| Compound | Space group | Method | Remark | Result |
|---|---|---|---|---|
| La4GeTe3 | #65 | PBEsol | - | cell volume V 512.5 Å³; number of atoms in the cell 16 |
| Cr2S3Se | #156 | vdW-DF2 | - | cell volume V 114.0 Å³; number of formula units Z 1 |
| inverse perovskite K3AuO | - | r2SCAN | - | cell volume V (5 atoms) 142.9 Å³; volume per atom 28.59 Å³ |
| Ca2Cr2O5 | Pbam | r2SCAN | not the ground state | cell volume V (18 atoms) 209.4 Å³ |
| Mn3PtZn4 | #65 | SevenNet-l3i5 (machine-learned potential) | - | cell volume V (Z = 2) 222.8 Å³ |
| spinel HgCr2S4 | - | OFR2 | - | cell volume V 1068 Å³; number of atoms in the cell 56; volume per atom 19.07 Å³ |
| BaSn3 | #139 | PBEsol | - | cell volume V (Z = 8) 966.7 Å³ |
| hexagonal antiperovskite LiBa3N | - | PET-OMat-S (machine-learned potential) | - | cell volume V (Z = 2) 411.8 Å³ |
| LiAgAt2 | #156 | PET-MAD-S 1.6 (machine-learned potential) | - | cell volume V (Z = 1) 149.9 Å³; volume per atom 37.49 Å³ |
| Cs2RbHg3F12 | #5 | r2SCAN | - | cell volume V 704.5 Å³; number of atoms in the cell 36 |
| zinc-blende CdS | #216 | LDA | - | cell volume V 192.5 Å³; number of formula units Z 4 |
| CdMn2I6 | P-31m | r²SCAN+U+rVV10 | - | cell volume V 311.7 Å³; number of formula units Z 1 |